RPBE run on rutile VO2 finished: cell volume = 61.33 Å³, number of formula units Z = 2
r2SCAN+rVV10 run on Bi6SiTe10 (R-3m) finished: unit-cell volume (hexagonal axes, Z = 3) = 1718 Å³, volume per atom = 33.69 Å³